r2SCAN gives orthorhombic LaAgAu3 (Imm2, no. 44) a mean distance from Ag to its 9 nearest neighbours of 3.015 Å.